Simulation summary

TlInSn2Bi2 (Pm) / DFT-PBEsol / cell volume V 170.0 Å³ / number of atoms in the cell 6
VReCo2B2 (Pmn2_1) / DFT-r2SCAN / cell volume (12 atoms) 114.1 Å³
PuCo3C (Pm-3m) / DFT (LDA) / conventional cell volume 56.28 Å³ / number of atoms in the cell 5
RhBi2 (P-1) / optB86b-vdW / volume of the conventional unit cell (12 atoms) 306.0 Å³
AgCd2GaSe4 (I-42m) / DFT-r2SCAN / unit cell volume 429.4 Å³ / number of formula units Z 2
BaSr3Ir2O9 (P-3m1) / MACE-MPA-0 (machine-learned potential) / unit-cell volume (15 atoms) 243.3 Å³
Sr2SnBi2 (Immm) / PET-OMAD-S (machine-learned potential) / unit cell volume (Z = 2) 335.6 Å³
KNa4Cl5 (R-3m) / DFT-HSE06 / volume of the conventional unit cell (hexagonal axes) 728.3 Å³ / number of formula units Z 3
rutile PtO2 (P42/mnm) / PET-OMat-S (machine-learned potential) / cell volume (Z = 2) 67.70 Å³
Mg3MoN4 (Pmn21) / DFT-HSE06 / volume of the unit cell 203.6 Å³ / number of atoms in the cell 16
ordered Hg0.5Cd0.5O (C2/m) / r²SCAN+rVV10 / unit cell volume 120.2 Å³ / number of atoms in the cell 8
SrSi6ON8 (Imm2) / DFT-r2SCAN / unit cell volume (Z = 2) 379.8 Å³